Calculated properties

When Ba7Mn8V2O10F23 [Cmmm] is calculated with r2SCAN+U, the Fermi-level DOS projected onto Ba 5d orbitals (per eV per Ba atom) is 0.003, the Fermi-level DOS projected onto Mn 3d orbitals (per eV per Mn atom) is 0.22, the Fermi-level DOS projected onto V 3d orbitals (per eV per V atom) is 0.11, the Fermi-level DOS projected onto O 2p orbitals (per eV per O atom) is 0.097 and the Fermi-level DOS projected onto F 2p orbitals (per eV per F atom) is 0.015.

We ran HSE06 hybrid DFT on Cu3AsS4 [P-43m] (-1% uniaxial strain along [110]) and found that its E_strained − E_unstrained is 0.529 meV/atom and its uniaxial stress (tension positive) is -0.927 GPa.

When BaZn₆Ga₁₂ [R3̄m, No. 166] is calculated with r2SCAN meta-GGA, the Fermi-level DOS projected onto Ba 5d orbitals (per eV per Ba atom) is 0.26, the Fermi-level DOS projected onto Zn 3d orbitals (per eV per Zn atom) is 0.012, the Fermi-level DOS projected onto Ga 4s orbitals (per eV per Ga atom) is 0.087 and the Fermi-level DOS projected onto Ga 4p orbitals (per eV per Ga atom) is 0.32.

We ran r2SCAN meta-GGA on LiPdGa₂ [Fm3̄m, No. 225] and found that its elastic modulus c11 is 114 GPa, its elastic modulus c12 is 94.7 GPa and its elastic modulus c44 is 70.7 GPa.

When the (V_Zn–In_Zn) defect complex in zinc-blende ZnSe [F4̄3m, No. 216] is calculated with r2SCAN meta-GGA, the acceptor ionization energy (0/−) is 0.20 eV.

When ScMgZrTi [P4mm, No. 99] is calculated with r2SCAN meta-GGA, the ρ_calc is 3.95 g/cc.

We ran r2SCAN+rVV10 on BaAgCrTe₃ [P2₁/m, No. 11] and found that its shear elastic modulus is 19.9 GPa, its elastic modulus (E) is 51.5 GPa, its Poisson's ratio σ is 0.29, its ρ_calc is 6.54 g/cc, its bulk modulus under hydrostatic loading is 40.5 GPa and its universal anisotropy is 1.9.

We ran harmonic phonons (r2SCAN+U, with PBEsol+U's Born charges) on Mg₃Fe₄V₆O₂₄ [P1̄, No. 2] and found that its softest zone-centre optic mode frequency (r²SCAN+U, negative when imaginary) is -60 1/cm, its highest Γ-point phonon frequency without LO-TO splitting (r2SCAN+U) is 1002 1/cm, its lowest phonon frequency at cell-doubling wave vectors (r2SCAN+U, negative if imaginary) is -72 1/cm, its largest imaginary phonon frequency (r2SCAN+U, reported as negative, 0 if none) is -72 1/cm and its highest r2SCAN+U phonon frequency is 1027 1/cm.

We ran r2SCAN meta-GGA on In₂(CN₂)₃ [R3̄c, No. 167] and found that its B_0 is 82 GPa.

We ran r2SCAN meta-GGA on BaSi4O9 [P-6c2] and found that its elastic modulus c11 is 247 GPa, its elastic modulus c12 is 77.7 GPa, its elastic modulus c13 is 95.2 GPa, its elastic modulus c33 is 308 GPa and its elastic modulus c44 is 73.9 GPa.

We ran r2SCAN+rVV10 on Ba2PtAu3Sb4 [P-4m2] and found that its ⟨V_Bader⟩(Ba) is 26.4 Å³, its ⟨V_Bader⟩(Pt) is 25.7 Å³, its ⟨V_Bader⟩(Au) is 25.9 Å³ and its ⟨V_Bader⟩(Sb) is 25.4 Å³.

When delafossite cuprous aluminate [R3̄m, No. 166] (under uniaxial strain of -0.8% in the [112̄0] direction) is calculated with HSE06+BSE, the binding energy E_b of the lowest-energy direct exciton is 0.539 eV, the excitation energy of the lowest-lying bright excitonic state is 3.577 eV and the refractive index at 589 nm including excitonic effects is 2.474.